We ran r2SCAN+rVV10 on LaGaO3 [Imma] and found that its conventional cell volume (20 atoms) is 233.6 Å³.